Calculated properties

With PBEsol, we obtain for NbO10Ta3 (space group Cm, No. 8) a unit cell volume of 386.1 Å³ and a number of formula units Z of 2.

With r2SCAN, we obtain for ordered HgS0.5Te0.5 (space group I-42d, No. 122) a cell volume (16 atoms) of 488.7 Å³ and a volume per atom of 30.55 Å³.

With PET-OMat-S (machine-learned potential), we obtain for Ge2NiZr (space group Pmc2_1, No. 26) a cell volume (8 atoms) of 133.5 Å³.

With PBE, we obtain for CaO6Ru2Sn (space group R32, No. 155) a cell volume (hexagonal axes, 30 atoms) of 354.8 Å³.

With MS1, we obtain for TaW6Al (space group R-3m) a conventional cell volume (hexagonal axes, 24 atoms) of 378.2 Å³.

Calculations on Cl6Cs2HgTi (space group Fm-3m, No. 225) with r2SCAN+rVV10 yield a cell volume V of 1304 Å³ and a number of atoms in the cell of 40.

Calculations on Ir2RuZr (space group P4/mmm, No. 123) with PBEsol yield a volume of the unit cell of 60.58 Å³, a number of formula units Z of 1 and a volume per atom of 15.15 Å³.

Calculations on GeHf3O8 (space group P312, No. 149) with r2SCAN yield a volume of the unit cell of 639.9 Å³ and a number of formula units Z of 2.

With r2SCAN+rVV10, we obtain for Cu2KNaO4 (space group P2/m, No. 10) a cell volume V (8 atoms) of 99.60 Å³.

Calculations on Br3CdIn (space group Pnma, No. 62) with r2SCAN yield a unit-cell volume (20 atoms) of 618.7 Å³.

With PBE, we obtain for ZrNbSi2 (space group Pmmm) a unit-cell volume (4 atoms) of 68.32 Å³.

Calculations on Ir2NbW (space group Pmmm, No. 47) with PBEsol yield a conventional cell volume of 60.48 Å³ and a number of atoms in the cell of 4.